Zr0.95Ti0.05O2 in P21/c, random alloy by r2SCAN → mean atomic volume 11.7 Å3/atom
tetragonal Sc3SiC in P4/mbm, tetragonal by r2SCAN → magnetic moment per atom 0.00 μ_B/atom
monoclinic Ba2SiS8O28 in P2_1/c, monoclinic by r2SCAN → bulk modulus K 19 GPa
Pr2Sn3Bi in Cmmm by RPBE (remark: −0.63 eV on another face) → O adsorption energy minus CO adsorption energy (RPBE) -0.09 eV
hexagonal AlMn3Nb2 (21-30) in P6_3/mmc, hexagonal by r2SCAN → electron work function 4.00 eV
monoclinic AlGa2AsSe3 in Cm, monoclinic by HSEsol → mean atomic volume 23.9 Å3/atom
LiHgOCl in Pmma by HSE06 → calculated single-layer band gap 1.00 eV
amorphous Co56B28Hf10Ni6 by r2SCAN (remark: a learned potential made the glass) → mass density 9.380 g/cm³, energy of formation ΔE_f -0.134 eV per atom
Ru6CoSi7 in P4/mmm by HSE06 → bulk modulus K 285 GPa
tetragonal Cu2AgBr4 in I-4, tetragonal, at the lattice parameters of AgCu2I4 by PET-OMat-S (machine-learned potential) → lowest zone-centre optic mode frequency (negative when imaginary) 37.11 1/cm
trigonal TaZr4HfN6 in P3m1, trigonal by PET-MAD-S 1.6 (machine-learned potential) → bulk modulus K 230 GPa
SrCa2Ag2Sn2 in R-3m, 119Sn Mössbauer spectrum by r2SCAN → Sn isomer shift relative to CaSnO3 or SnO2 1.74 mm/s, quadrupole splitting ΔE_Q of Sn -0.08 mm/s, main component V_zz of the EFG tensor at Sn 0.91 ×10²¹ V/m², asymmetry parameter of the electric field gradient at Sn 0.00
monoclinic MnAgCa2Cl8 in P2/m, monoclinic by r2SCAN+U+rVV10 → mean atomic volume 24.9 Å3/atom
orthorhombic Mo2PrTlO8 in Pbcn, orthorhombic by r2SCAN → main component V_zz of the EFG tensor at Tl -5.20 ×10²¹ V/m², asymmetry parameter of the electric field gradient at Tl 0.86, main component V_zz of the EFG tensor at Mo -8.31 ×10²¹ V/m², asymmetry parameter of the electric field gradient at Mo 0.41, Mo quadrupolar coupling constant C_Q (absolute value) 4.42 MHz, highest ν_NQR(Mo) 1.29 MHz
PaU2S6 in Immm by r2SCAN → magnetic moment per atom 0.56 μ_B/atom
orthorhombic MoTi4Sr5O15 in Cmmm, orthorhombic by r2SCAN+U → N(E_F) 0.027 per eV per atom
P2_12_12_1 KAs (001)/P2_1/c HfO2 (11-1) interface by r2SCAN+rVV10 with HSE06 band edges → valence-band edge of KAs above that of HfO2 4.57 eV, conduction-band edge of KAs above that of HfO2 0.255 eV
beta-Ga2O3, Si–O complex (Si_Ga–O_i) by HSE06 (remark: shallow levels aren't counted) → q_max (most positive stable charge) 1 e, most negative stable charge state -1 e
tetragonal AuNb2Hf in P4/mmm, tetragonal by PBEsol → electronic DOS in a window of about ±0.2 eV centered on the Fermi energy 0.820 states/eV per atom
tetragonal PtRh2Ru in I-4m2, tetragonal, +0.5% [001] uniaxial strain by WC → electronic DOS in a window of about ±0.2 eV centered on the Fermi energy 1.197 states/eV per atom, average v_F 4.442 10⁵ m/s, strain energy E_s 0.315 meV/atom, uniaxial tensile stress (negative in compression) 1.682 GPa
Y2B3C2 in Cmmm, (101) surface by r2SCAN → surface energy per unit area 1.38 J m⁻²
C2/m NbAs2 (20-1)/R3m InGaZnO4 (11-20) stack by r2SCAN+rVV10 (remark: this method failed a lab check: work of separation) → work of separation W_sep 0.99 J m⁻²
tetragonal Ti3ZrPb4O12 in I4mm, tetragonal, Pb antisite on the Zr site (Pb_Zr), defect formation energy minimized over growth conditions by r2SCAN with HSE06 band edges → formation energy E_f of the defect with charge -1 for a Fermi level at the top of the valence band 3.00 eV, formation energy E_f of the defect with charge -2 for a Fermi level at the top of the valence band 4.68 eV
orthorhombic Ti3O in Cmmm, orthorhombic by r2SCAN → bare conduction-electron plasma energy E_p 3.67 eV, lowest of the three principal unscreened plasma energies 3.02 eV, first (lowest) plasmon energy 8.38 eV, solar absorptance of an opaque sample 42 %, daylight transmittance of a 10 nm film 18 %, width of the energy range where the principal components of Re ε differ in sign 0.00 eV
cubic PtCo4W in F-43m, cubic by HSE06 → magnetic moment per atom 0.96 μ_B/atom
triclinic C11H12O6 in P-1, triclinic by r2SCAN+rVV10 → average electron effective mass 4.30 m_0
monoclinic MoPt2O4 in C2/c, monoclinic by r2SCAN → formation energy from the elements -1.31 eV per atom
hexagonal MgRbF3 in P6_3/mmc, hexagonal, F-site S (S_F), Wyckoff site 12k, x = 0.17, y = 0.33, z = 0.58, growth conditions minimizing the defect formation energy by r2SCAN with HSE06 band edges (remark: further charges may be stable) → defect formation energy with E_F halfway between the VBM and CBM 2.98 eV
orthorhombic Mg10SrLi2 in Fmmm, orthorhombic by r2SCAN → mean atomic volume 24.3 Å3/atom
orthorhombic Sr(OH)2·H2O in Pmc2_1, orthorhombic by HSE06 → ε_∞ 2.53, refractive index 1.59, Δn 0.044, sub-bandgap reflectance 0.052, electronic polarizability 5.91 Å³ per formula unit
CaCl2-type CaBr2 by r2SCAN+rVV10 → average on-site harmonic force constant for calcium 80 N/m, average on-site harmonic force constant for bromine 51 N/m
tetragonal AlPt4Ni3 in I4/mmm, tetragonal by r2SCAN → formation energy from the elements -0.42 eV per atom